Ga4 Ge1 Sb2 Se1 in #121
functional: AMSET without the carriers' screening of phonons (r2SCAN's bands fitted to HSE06's, with spin-orbit coupling)
Seebeck coefficient with 10¹⁹ electrons per cm³ at 600 K by AMSET: -203 μV/K
rate at which polar phonons scatter electrons in the pure crystal at 600 K: 15.6 per ps

ZrSe2 in P-3m1, temperature: 600, bands: hse06, carriers: electrons, doping: 19
functional: AMSET without the carriers' screening of phonons (r2SCAN's bands fitted to HSE06's, with spin-orbit coupling)
Seebeck coefficient with 10¹⁹ electrons per cm³ at 600 K by AMSET: -415 μV/K
peak power factor with electrons at 600 K by AMSET: 22.4 μW/(cm K²)
peak power factor with electrons at 600 K by AMSET along the best axis: 33.5 μW/(cm K²)
ratio of the best axis's peak power factor with electrons at 600 K by AMSET to the worst axis's at that doping: 24.9
peak figure of merit with electrons at 600 K for an assumed lattice: 0.66

Hg1 Mg3 Te4 in #121, temperature: 600, bands: hse06, carriers: electrons, doping: 19
functional: AMSET without the carriers' screening of phonons (r2SCAN's bands fitted to HSE06's, with spin-orbit coupling)
Seebeck coefficient with 10¹⁹ electrons per cm³ at 600 K by AMSET: -189 μV/K
peak power factor with electrons at 600 K by AMSET: 3.1 μW/(cm K²)
peak power factor with electrons at 600 K by AMSET along the best axis: 3.9 μW/(cm K²)
ratio of the best axis's peak power factor with electrons at 600 K by AMSET to the worst axis's at that doping: 2.3
peak figure of merit with electrons at 600 K for an assumed lattice: 0.16

Bi1 Sb1 Te4 in #8, temperature: 600, bands: hse06, carriers: electrons, doping: 19
functional: AMSET without the carriers' screening of phonons (r2SCAN's bands fitted to HSE06's, with spin-orbit coupling)
Seebeck coefficient with 10¹⁹ electrons per cm³ at 600 K by AMSET: -266 μV/K
peak power factor with electrons at 600 K by AMSET: 16.1 μW/(cm K²)
peak power factor with electrons at 600 K by AMSET along the best axis: 25.8 μW/(cm K²)
ratio of the best axis's peak power factor with electrons at 600 K by AMSET to the worst axis's at that doping: 3.0
peak figure of merit with electrons at 600 K for an assumed lattice: 0.59

Be1 Hg1 Te2 in #122, temperature: 600, carriers: electrons, doping: 19
functional: AMSET, without screening, in r2SCAN with spin-orbit coupling
Seebeck coefficient with 10¹⁹ electrons per cm³ at 600 K by AMSET: -409 μV/K